Simulation summary

* rock-salt titanium nitride (space group Fm-3m, No. 225), under biaxial strain of +1.2% in the (001) plane: DFT-PBE (remark: without LO-TO splitting) highest zone-center phonon 517 cm-1
* ordered Mg0.5Zn0.5O (space group P3m1, No. 156): PET-OMAD-S (machine-learned potential) (remark: without LO-TO splitting) highest zone-center phonon 530 cm-1
* Ga2AlP3 (space group I-4m2, No. 119): PET-OMAD-S (machine-learned potential) (remark: without LO-TO splitting) highest zone-center phonon 437 cm-1
* Ruddlesden-Popper Ba2SnO4 (space group I4/mmm), at 4.5 GPa: DFT-PBEsol (remark: without LO-TO splitting) highest zone-center phonon 658 cm-1
* HfZrBSi (space group P4/mmm, No. 123): MACE-MPA-0 (machine-learned potential) (remark: without LO-TO splitting) highest zone-center phonon 406 cm-1
* MgBe2N2 (space group P-3m1, No. 164), +1% axial strain in the [0001] direction: DFT-PBEsol (remark: without LO-TO splitting) highest zone-center phonon 773 cm-1
* Mg2CdZnO4 (space group P4/mmm): DFT-PBEsol (remark: without LO-TO splitting) highest zone-center phonon 563 cm-1
* ScGaAl2N4 (space group P-42m, No. 111): PW91 (remark: without LO-TO splitting) highest zone-center phonon 691 cm-1